First-principles data

Q: What does r2SCAN give for ordered In0.0625Ga0.875Al0.0625 (Amm2, no. 38)?
A: The spectral extent of optical hyperbolicity is 0.00 eV and the interband ε2 averaged over 800–2500 nm is 70.

Task: estimate the r2SCAN result for Sc4Pd2CuIn (R-3m).
Answer: spectral extent of optical hyperbolicity 0.00 eV and interband ε2 averaged over 800–2500 nm 28

Q: What does r2SCAN give for GaIn2Ag (P4/mmm, no. 123)?
A: The spectral extent of optical hyperbolicity is 0.00 eV and the interband ε2 averaged over 800–2500 nm is 68.

Task: estimate the r2SCAN result for SnCuPtNi (Pmmm, no. 47).
Answer: spectral extent of optical hyperbolicity 0.00 eV and interband ε2 averaged over 800–2500 nm 21

Task: estimate the r2SCAN result for InPdY (Pnma, no. 62).
Answer: spectral extent of optical hyperbolicity 0.00 eV and interband ε2 averaged over 800–2500 nm 37

Task: estimate the r2SCAN result for Li7In2 (P-3m1).
Answer: spectral extent of optical hyperbolicity 0.00 eV and interband ε2 averaged over 800–2500 nm 21

Task: estimate the r2SCAN result for O2Zn2F5 (Cmmm, no. 65).
Answer: spectral extent of optical hyperbolicity 0.61 eV and interband ε2 averaged over 800–2500 nm 2.8

Task: estimate the r²SCAN+rVV10 result for Zr2Ba3S6 (R-3c, no. 167).
Answer: spectral extent of optical hyperbolicity 0.45 eV and interband ε2 averaged over 800–2500 nm 5.4